formula	space group	method	remark	K/μ	speed of longitudinal sound waves [km s⁻¹]	shear wave velocity [km s⁻¹]	mean sound velocity vm [km s⁻¹]	θ_Debye [K]	minimum phonon thermal conductivity [W/m·K]	experimental value
SrTa2S6	C2/m	r2SCAN+rVV10	-	2.49	3.95	2.02	2.26	229	0.52	-
cubic ZnO	F-43m	r2SCAN	-	3.66	5.98	2.68	3.02	395	1.2	ZnO (P63mc): transverse speed of sound = 2.945 km/s (300 K); ZnO (wurtzite, P63mc): Debye temperature = 416 K (calorimetric, low-temperature limit); ZnO (zincite, P63mc): longitudinal speed of sound = 6.4 km/s
Ca2Ni3PtAs4	P-4m2	r2SCAN	metallic, and in good metals electrons carry most of the heat	3.34	4.62	2.14	2.41	280	0.75	-
ScMnGe2	Pbam	r2SCAN	metallic, and in good metals electrons carry most of the heat	1.22	5.39	3.37	3.71	432	1.0	-
V5Rh6Ga	Immm	r2SCAN	metallic, and in good metals electrons carry most of the heat	2.07	6.23	3.38	3.77	471	1.3	-
NASICON-type RbTi2(PO4)3	-	r2SCAN	-	2.05	8.02	4.37	4.87	614	1.7	-
triclinic NiTiO3	P1	r2SCAN+U	-	2.22	7.95	4.21	4.71	648	1.9	-
monoclinic Y4AuTeSe2	P2/m	r2SCAN+rVV10	metallic, and in good metals electrons carry most of the heat	2.06	4.19	2.27	2.54	256	0.56	-